First-principles data

MACE-MPA-0 (machine-learned potential) gives CoNi3 (I4/mmm) a volume of the unit cell of 87.69 Å³, a number of formula units Z of 2 and a volume per atom of 10.96 Å³. r²SCAN+D3(BJ) predicts that normal spinel magnesium aluminium oxide has a unit cell volume (Z = 8) of 522.2 Å³ and a volume per atom of 9.325 Å³. r²SCAN gives Sr2CaNiCu2 (Cmcm) a cell volume V (Z = 4) of 622.6 Å³ and a volume per atom of 25.94 Å³. r²SCAN gives Al3 La1 Pd2 (P6/mmm) a cell volume (6 atoms) of 111.5 Å³ and a volume per atom of 18.58 Å³.